Simulation summary

We ran DFT-r2SCAN on tetragonal La₂IrPdZn (P4/nmm) and found that its cell volume V is 240.2 Å³ and its number of formula units Z is 2.

We ran r2SCAN+D4 on tetragonal CoGa₃ (P4₂/mnm) and found that its cell volume V is 241.3 Å³ and its number of atoms in the cell is 16.

When TaMo3Se8 (Pmm2) is calculated with r2SCAN+D3(BJ), the cell volume V is 249.7 Å³ and the number of atoms in the cell is 12.

When rhombohedral Al₃B₂N₅ (R3m) is calculated with DFT-r2SCAN, the cell volume V (hexagonal axes) is 259.9 Å³ and the number of atoms in the cell is 30.

When cubic Co₃Ag (Pm3̄m) is calculated with EAM (force field), the cell volume V is 51.56 Å³ and the number of formula units Z is 1.

We ran PET-OMat-S (machine-learned potential) on orthorhombic La₂CuZn (Pmm2) and found that its cell volume V is 100.8 Å³ and its number of atoms in the cell is 4.

We ran PW91 on Li2TaNbSe6 (R3) and found that its cell volume V (hexagonal axes) is 674.1 Å³ and its number of formula units Z is 3.

When monoclinic Mg₅CoS₆ (C2/m) is calculated with DFT-r2SCAN, the cell volume V (Z = 2) is 409.2 Å³.